First-principles data

* P-421m BaSe3(100) on R-3m Al4C3(0001): r2SCAN+rVV10 with HSE06 band edges valence band offset ΔEv (positive if lower in Al4C3) -1.01 eV, conduction band offset ΔEc (positive if lower in Al4C3) -1.30 eV
* Fm-3m GeTe(111) on I41/a CaZnF4(112): r2SCAN+rVV10 with HSE06 band edges valence band offset ΔEv (positive if lower in CaZnF4) 5.61 eV, conduction band offset ΔEc (positive if lower in CaZnF4) -1.93 eV
* Pnnm PtO2(110) on F-43m ZnS(110): r2SCAN+rVV10 with HSE06 band edges valence band offset ΔEv (positive if lower in ZnS) 0.52 eV, conduction band offset ΔEc (positive if lower in ZnS) -0.77 eV
* Cmcm BaPdS2(110) on R-3m RbSmO2(0001): r2SCAN+rVV10 with HSE06 band edges (remark: 4f levels left out) valence band offset ΔEv (positive if lower in RbSmO2) -0.23 eV, conduction band offset ΔEc (positive if lower in RbSmO2) -3.91 eV